DFT results

compound	space group	theory	result
La7Pt16	I-42m	DFT-r2SCAN	average net Bader charge per La atom 1.62 e; average net Bader charge per Pt atom -0.71 e
orthorhombic HgCd$_{3}$O$_{4}$	Pmn2$_{1}$, No. 31	DFT-r2SCAN	average net Bader charge per Hg atom 0.92 e; average net Bader charge per Cd atom 1.22 e; average net Bader charge per O atom -1.15 e
tetragonal MgPd$_{9}$Bi$_{2}$	P4/mmm, No. 123	DFT-r2SCAN	average net Bader charge per Mg atom 1.61 e; average net Bader charge per Pd atom -0.34 e; average net Bader charge per Bi atom 0.72 e
Cu2PS3	Imm2	DFT-r2SCAN	average net Bader charge per Cu atom 0.56 e; average net Bader charge per P atom 0.93 e; average net Bader charge per S atom -0.68 e